Compound; Space group; System; Method; Remark; Result
a-SiB0.085N0.61 (mass density 2.596 g cm⁻³); -; -; r²SCAN+rVV10; a learned potential made the glass; pressure -0.6 GPa
ScHfCoZn; P4mm; spins alternating (001) planes; r2SCAN; doubtful; largest spin moment on one atom 1.311 μB
tetragonal VPd6Sb; P4/mmm; -; r2SCAN; -; "electrons per atom (filled shells, Sb 5p) 3.1; band centre from the Fermi level (filled shells, Sb 5p) -4.88 eV"
tetragonal Mg4In3Cd; P4/mmm; -; MS1; -; volume 22 Å³ per atom